DFT results

HSE run on GaAl4As2Sb3 (Cm) finished: volume of the unit cell = 531.4 Å³, number of atoms in the cell = 20
GGA-PBE run on CuFeMnO4 (Imma) finished: volume of the unit cell = 288.0 Å³, number of atoms in the cell = 28
r2SCAN+rVV10 run on C17H13NO3 (P-1) finished: volume of the conventional unit cell (Z = 2) = 616.1 Å³, volume per atom = 9.060 Å³
GGA-PBEsol run on cadmium diarsenide (I4122, #98) finished: cell volume V = 296.2 Å³, number of atoms in the cell = 12